Mn6FeCo5 (Immm)
functional: DFT (r2SCAN)
bulk modulus B0: 171 GPa